Computed values

Y5Tl3 (space group P6_3/mcm) by r2SCAN -> elongation of the equilibrium shape 1, flatness of the equilibrium shape 1.2, share of the equilibrium shape on its main form of face 24 %, mean surface energy of the equilibrium shape 1.06 J/m², formation energy of a 5 nm particle -0.229 eV per atom, sphericity of the equilibrium shape 0.97
La2Pd2In (space group P4/mbm) by r²SCAN+rVV10 -> elongation of the equilibrium shape 1, flatness of the equilibrium shape 1.04, share of the equilibrium shape on its main form of face 41 %, mean surface energy of the equilibrium shape 1.152 J/m², formation energy of a 5 nm particle -0.662 eV per atom, sphericity of the equilibrium shape 0.95
Ba5In5O12 (space group P-1) by r2SCAN (remark: with most of the surface rearranged) -> elongation of the equilibrium shape 1.19, flatness of the equilibrium shape 1.36, share of the equilibrium shape on its main form of face 32 %, mean surface energy of the equilibrium shape 0.508 J/m², formation energy of a 5 nm particle -2.149 eV per atom, sphericity of the equilibrium shape 0.87